First-principles data

Within DFT-r2SCAN, MgRh<sub>14</sub>Ir (space group P4/mmm, no. 123) is found to have a width of hyperbolic range of 0.00 eV and a mean interband ε2 from 800 to 2500 nm of 90.